Computed values

1. Cs6CdTl6Ge6 (R-3): DFT-PBEsol crystal density 5.89 g/cc, energy relative to competing phases 55 meV atom⁻¹
2. Ba₂KGe₃SbSe (C2/m, monoclinic): r2SCAN+rVV10 crystal density 4.77 g/cc, energy relative to competing phases 46 meV atom⁻¹, atomization energy per atom 3.83 eV per atom
3. a-Al–Hf–Si–O (16.6 at.% Al, 12.6 at.% Hf, 6.9 at.% Si and 63.9 at.% O): r2SCAN+rVV10 (remark: a learned potential made the glass) mass per unit volume 5.443 g/cc, Young's modulus of elasticity 128.568 GPa, mean coordination of the cations 5.098, average distance between bonded atoms 1.909 Å, formation energy per atom -3.325 eV per atom
4. CrIn₂O₃ (P3̄, trigonal): r2SCAN+U crystal density 6.41 g/cc, energy relative to competing phases 63 meV atom⁻¹, electronic density of states at the Fermi level N(E_F) 0.08 per eV per atom